Q: What does r2SCAN+SOC give for barium oxide (BaO) (space group P4_2/mnm)?
A: The cell volume (8 atoms) is 216.3 Å³.

Task: estimate the vdW-DF3-opt2 result for beta-tin Ge.
Answer: cell volume 75.94 Å³ and number of atoms in the cell 4